Simulation summary

BaPt3 [R-3m] by r2SCAN => cell volume V (hexagonal axes) 295.4 Å³, number of formula units Z 3